Computed values

1. rhombohedral AgHoSe$_2$ (R-3m): r²SCAN (remark: 4f moments left out) net magnetic moment μ 0.00 μ_B/atom
2. tetragonal In$_2$MgTe$_4$ (I-42m): HSE06 calculated minimum vertical gap between the valence and conduction bands 1.52 eV